DFT results

Task: estimate the r2SCAN result for RbAuI2 (P63/mmc, No. 194).
Answer: unit cell volume 490.8 Å³, number of formula units Z 2 and volume per atom 61.35 Å³

Q: What does MACE-MPA-0+D3(BJ) (machine-learned potential) give for Ca3MgO4 (Cmmm)?
A: The cell volume is 202.7 Å³ and the number of formula units Z is 2.

Q: What does rVV10 give for CoP (Pnma)?
A: The conventional cell volume (Z = 4) is 94.48 Å³.

Q: What does PBEsol give for Sc2AuIn8 (P4/mmm, No. 123)?
A: The unit cell volume is 248.0 Å³ and the number of atoms in the cell is 11.

Q: What does rSCAN give for YScAu2Si2 (P3m1, No. 156)?
A: The unit cell volume (6 atoms) is 114.1 Å³ and the volume per atom is 19.01 Å³.

Q: What does PBE+D3 give for ordered GaSe0.75S0.25 (P3m1, No. 156)?
A: The volume of the unit cell is 197.5 Å³ and the number of atoms in the cell is 8.

Q: What does r2SCAN give for HfPb2O6 (P-31m)?
A: The unit cell volume (Z = 1) is 118.8 Å³.

Q: What does r2SCAN give for RhAuGe2 (R-3m)?
A: The cell volume (hexagonal axes, 12 atoms) is 207.5 Å³.